Computed values

- Ta4FeGe in P4/mcc: r2SCAN with spin–orbit coupling Fe orbital moment for magnetization along the c axis 0.099 Bohr magnetons, Ta orbital magnetic moment (spin quantization axis along b) -0.007 Bohr magnetons, Fe orbital magnetic moment (spin quantization axis along b) 0.049 Bohr magnetons
- trigonal Co₂MgYGe₂ in P3̄m1, No. 164: r2SCAN with spin–orbit coupling local orbital moment on Co for spin quantisation along the a axis 0.058 Bohr magnetons
- trigonal Pt₂Co in P3̄m1, No. 164: r2SCAN with spin–orbit coupling Co orbital moment for magnetization along the c axis 0.098 Bohr magnetons
- V2GeN in R-3m: r2SCAN with spin–orbit coupling V orbital moment for magnetization along the c axis -0.014 Bohr magnetons, orbital magnetic moment of vanadium with spins along [110] -0.014 Bohr magnetons
- cubic V₂TiO₄ in Fd3̄m, No. 227: r2SCAN with spin–orbit coupling local orbital moment on V for spin quantisation along the a axis -0.025 Bohr magnetons, V orbital magnetic moment (spin quantization axis along b) -0.026 Bohr magnetons
- tetragonal PtPd₂Ni in P4/mmm, No. 123: r2SCAN with spin–orbit coupling Ni orbital moment for magnetization along the c axis 0.079 Bohr magnetons, local orbital moment on Ni for spin quantisation along the a axis 0.077 Bohr magnetons
- PdMn₃N antiperovskite: r2SCAN with spin–orbit coupling Pd orbital moment for magnetization along the c axis 0.019 Bohr magnetons, local orbital moment on Pd for spin quantisation along the a axis 0.012 Bohr magnetons
- orthorhombic NiMnSc in Imma, No. 74: r2SCAN with spin–orbit coupling local orbital moment on Sc for spin quantisation along the a axis -0.004 Bohr magnetons, local orbital moment on Ni for spin quantisation along the a axis 0.027 Bohr magnetons, Sc orbital magnetic moment (spin quantization axis along b) -0.003 Bohr magnetons, Ni orbital magnetic moment (spin quantization axis along b) 0.030 Bohr magnetons
- monoclinic CrP₂O₆ in C2/c, No. 15: r2SCAN with spin–orbit coupling Cr orbital magnetic moment (spin quantization axis along b) -0.030 Bohr magnetons, Cr orbital moment for magnetization along [1 0 −0.71] -0.030 Bohr magnetons
- rhombohedral PtNi₈LaCa₂ in R3̄m, No. 166: r2SCAN with spin–orbit coupling La orbital moment for magnetization along the c axis -0.003 Bohr magnetons, Pt orbital moment for magnetization along the c axis 0.012 Bohr magnetons, local orbital moment on Pt for spin quantisation along the a axis 0.018 Bohr magnetons
- tetragonal NiMnTa₄ in I422, No. 97: r2SCAN with spin–orbit coupling local orbital moment on Mn for spin quantisation along the a axis -0.047 Bohr magnetons, local orbital moment on Ni for spin quantisation along the a axis 0.017 Bohr magnetons
- rhombohedral PdMnTe₂ in R3m, No. 160: r2SCAN with spin–orbit coupling Pd orbital moment for magnetization along the c axis 0.008 Bohr magnetons